r2SCAN with hybrid band edges run on amorphous B2Si2O7/GaN heterojunction (remark: a learned potential made the glass; this method failed a lab check: barrier for electrons) finished: electron barrier = 4.14 eV
r2SCAN meta-GGA run on CaPd6Sn6 (Immm) finished: permittivity at 633 nm (ε1) = -1.9, permittivity at 633 nm (ε2) = 21
r2SCAN+rVV10 with HSE06 band edges run on ZB InP, Cl_i center, in the growth that favours it most finished: formation energy with Fermi level in mid gap = 2.62 eV
r2SCAN meta-GGA run on CuAlCr4S8 (F-43m) finished: elastic constant (C11) = 152 GPa, elastic constant (C12) = 71.4 GPa, elastic constant (C44) = 53.6 GPa
HSE06 hybrid DFT run on Al4CO4 (Cmc21), C_i center finished: transition level above valence band (+2/+1) = 1.92 eV, transition level below conduction band (+2/+1) = 3.26 eV, transition level above valence band (+1/0) = 2.94 eV, transition level below conduction band (+1/0) = 2.25 eV, transition level above valence band (0/-1) = 4.40 eV, transition level below conduction band (0/-1) = 0.78 eV
r2SCAN meta-GGA run on Rb4CuSi2O7 (P-1) finished: volume = 18.5 Å³ per atom
rev-vdW-DF2 run on AgCuCdSnSe2S2 (P1) (remark: doubtful: it includes the strain energy of another functional's geometry) finished: formation energy = -0.38 eV per atom
r2SCAN meta-GGA run on CoCuAl2 (I4/mmm) finished: density of states within about 0.2 eV of the Fermi level = 0.466 states/eV per atom